Calculated properties

1. Co₇₇B₂₃ metallic glass: DFT (r2SCAN) (remark: a learned potential made the glass) vibrational entropy at 300 K 2.92 k_B per atom, zero-point energy 50.4 meV/atom
2. a-Ge₂₅Se₆₃Te₁₂: r2SCAN+rVV10 (remark: a learned potential made the glass) vibrational entropy at 300 K 5.00 k_B per atom, zero-point energy 26.9 meV/atom
3. a-Ge₁₃Se₅₁Te₃₆: r2SCAN+rVV10 (remark: a learned potential made the glass) vibrational entropy at 300 K 5.48 k_B per atom, zero-point energy 22.9 meV/atom
4. a-Sb₁₆Ge₁₄Se₅₃Te₁₇: r2SCAN+rVV10 (remark: a learned potential made the glass) vibrational entropy at 300 K 5.30 k_B per atom, zero-point energy 23.8 meV/atom
5. a-Hf₀.₅₄Zr₀.₂Y₀.₁₅Si₀.₁₁O₁.₀₆₅N₀.₅₇₃: r2SCAN+rVV10 (remark: a learned potential made the glass) vibrational entropy at 300 K 2.36 k_B per atom, zero-point energy 70.9 meV/atom
6. amorphous 30Al₂O₃–23.8Ta₂O₅–46.2TiO₂ (mol%): r2SCAN+rVV10 (remark: a learned potential made the glass) vibrational entropy at 300 K 2.00 k_B per atom, zero-point energy 79.8 meV/atom
7. amorphous 66.7SiO₂–20K₂O–8P₂O₅–5.3Na₂O (mol%): r2SCAN+rVV10 (remark: a learned potential made the glass) vibrational entropy at 300 K 2.30 k_B per atom, zero-point energy 89.1 meV/atom
8. amorphous 77In₂O₃–23GeO₂ (mol%): r2SCAN+rVV10 (remark: a learned potential made the glass) vibrational entropy at 300 K 2.66 k_B per atom, zero-point energy 62.6 meV/atom
9. W₆₄B₃₆ metallic glass: DFT (r2SCAN) (remark: a learned potential made the glass) vibrational entropy at 300 K 3.18 k_B per atom, zero-point energy 54.7 meV/atom
10. amorphous N38Si32H30 at 2.261 g/cm³: r2SCAN+rVV10 (remark: a learned potential made the glass) vibrational entropy at 300 K 1.144 k_B per atom, zero-point energy 152 meV/atom
11. amorphous 60.2SnO₂–32.3SiO₂–7.5In₂O₃ (mol%): r2SCAN+rVV10 (remark: a learned potential made the glass) vibrational entropy at 300 K 2.23 k_B per atom, zero-point energy 78.5 meV/atom
12. amorphous Ge13S50Te37: r2SCAN+rVV10 (remark: a learned potential made the glass) vibrational entropy at 300 K 4.70 k_B per atom, zero-point energy 32.4 meV/atom
13. a-Si₇₄H₂₆ (density 2.272 g/cm³): r2SCAN+rVV10 (remark: a learned potential made the glass) vibrational entropy at 300 K 2.01 k_B per atom, zero-point energy 99.3 meV/atom
14. amorphous 15.6Ta₂O₅–84.4TeO₂ (mol%): r2SCAN+rVV10 (remark: a learned potential made the glass) vibrational entropy at 300 K 2.74 k_B per atom, zero-point energy 64.7 meV/atom
15. amorphous 95.8TiO₂–4.2Nb₂O₅ (mol%): r2SCAN+rVV10 (remark: a learned potential made the glass) vibrational entropy at 300 K 2.07 k_B per atom, zero-point energy 74.4 meV/atom
16. a-HfO₀.₈₃₉N₀.₇₇₄: r2SCAN+rVV10 (remark: a learned potential made the glass) vibrational entropy at 300 K 2.51 k_B per atom, zero-point energy 67.4 meV/atom
17. Fe₇₁B₂₃Ge₆ metallic glass: DFT (r2SCAN) (remark: a learned potential made the glass) vibrational entropy at 300 K 2.98 k_B per atom, zero-point energy 50.4 meV/atom
18. amorphous 43.9La₂O₃–56.1ZrO₂ (mol%): r2SCAN+rVV10 (remark: a learned potential made the glass) vibrational entropy at 300 K 2.84 k_B per atom, zero-point energy 55.8 meV/atom
19. Ni₅₀W₃₃B₁₇ metallic glass: DFT (r2SCAN) (remark: a learned potential made the glass) vibrational entropy at 300 K 3.45 k_B per atom, zero-point energy 43.7 meV/atom
20. amorphous Ge74Bi20Al6 oxide: r2SCAN+rVV10 (remark: a learned potential made the glass) vibrational entropy at 300 K 2.50 k_B per atom, zero-point energy 74.4 meV/atom
21. amorphous 22.7In₂O₃–44.2SnO₂–33.1ZnO (mol%): r2SCAN+rVV10 (remark: a learned potential made the glass) vibrational entropy at 300 K 2.59 k_B per atom, zero-point energy 62.9 meV/atom
22. a-Ge₁₈Se₇₀Te₁₂: r2SCAN+rVV10 (remark: a learned potential made the glass) vibrational entropy at 300 K 5.14 k_B per atom, zero-point energy 25.9 meV/atom
23. amorphous B60N32Si8 at 2.116 g/cm³: r2SCAN+rVV10 (remark: a learned potential made the glass) vibrational entropy at 300 K 1.078 k_B per atom, zero-point energy 127 meV/atom
24. Zr₇₀B₃₀ metallic glass: DFT (r2SCAN) (remark: a learned potential made the glass) vibrational entropy at 300 K 3.52 k_B per atom, zero-point energy 45.5 meV/atom